First-principles data

With rVV10, we obtain for a 2D sheet of NbSn3S8 (P2/m, #10) (1 monolayer) a cleavage energy of 0.36 J m-2.
Calculations on CaPt2GeSi (P4/nmm, #129) with r2SCAN+SOC yield a formation energy per atom of -0.91 eV/atom.
Calculations on Cu3Ni3Te8 (R-3m) with r²SCAN yield a ρλ along the worst axis of 18.5 ×10⁻¹⁶ Ω m² and a charge-current spin polarization Pj of 24 %.
With r²SCAN, we obtain for CaAu3AlSn (C2/c, #15) a width of the energy range where the principal components of Re ε differ in sign of 0.00 eV and a mean interband ε″ (800–2500 nm) of 59.
Calculations on LaY2Mg3Rh2Pt (Amm2, #38) with r²SCAN yield a lanthanum 5d density of states at the Fermi energy per eV per lanthanum atom of 0.88, a lanthanum 4f density of states at the Fermi energy per eV per lanthanum atom of 0.11, an yttrium 4d density of states at the Fermi energy per eV per yttrium atom of 0.86, a rhodium 4d density of states at the Fermi energy per eV per rhodium atom of 0.30 and a platinum 5d density of states at the Fermi energy per eV per platinum atom of 0.12.
With r2SCAN + spin-orbit coupling, we obtain for SrTi4(AsO4)6 (R-3) a r2SCAN+SOC band gap of 3.56 eV.
With r²SCAN, we obtain for D0a NbPt3 an RMS atomic displacement (Nb, a axis, 298 K) of 0.061 angstrom, a √⟨u_b²⟩ of Nb at 298 K of 0.060 angstrom, an rms displacement of Nb along c at 298 K of 0.060 angstrom, an RMS atomic displacement (Pt, a axis, 298 K) of 0.067 angstrom, a √⟨u_b²⟩ of Pt at 298 K of 0.061 angstrom and an rms displacement of Pt along c at 298 K of 0.062 angstrom.
Calculations on the (021) face of SrMg9Ga3 (C2/m, #12) (SrMg4-terminated, with Mg beneath) with r²SCAN yield a work function Φ of 3.61 eV.
With MACE-MPA-0 (machine-learned potential), we obtain for the (001) face of lithium chloride (LiCl) (P42/mnm, #136) (d_slab = 11.8 Å) an E_surf of 0.24 J m-2.
Calculations on CaMg2Cl6·12H2O (R-3) with r2SCAN+rVV10 yield an EFG Vzz (Ca) of -0.24 ×10²¹ V/m², an asymmetry parameter η of the Ca EFG tensor of 0.00, an absolute value of eQV_zz/h at the calcium nucleus of 0.237 MHz, a highest Ca NQR frequency of 0.051 MHz, an EFG Vzz (Mg) of -0.102 ×10²¹ V/m² and an asymmetry parameter η of the Mg EFG tensor of 0.00.
Calculations on ScPtAl5 (P4/mmm) with r²SCAN yield an EFG Vzz (Sc) of -0.06 ×10²¹ V/m², an asymmetry parameter η of the Sc EFG tensor of 0.00, an absolute value of eQV_zz/h at the scandium nucleus of 0.311 MHz and a highest Sc NQR frequency of 0.067 MHz.
With r²SCAN, we obtain for Zr5NiAs3 (P63/mcm, #193) a mean Zr Bader volume of 15.1 Å³, a mean Ni Bader volume of 16.7 Å³ and a mean As Bader volume of 23.7 Å³.